Simulation summary

* Ba4Cu2Au [P-1], P-1 order: HSE06 hybrid DFT (remark: doubtful: it includes the strain energy of another functional's geometry) total-energy difference E − E(ordered C2/m) -10.54 meV atom⁻¹